DFT results

When Cl₄CuNa₃ in #215 is calculated with PBE, the volume of the conventional unit cell is 218.7 Å³ and the number of atoms in the cell is 8.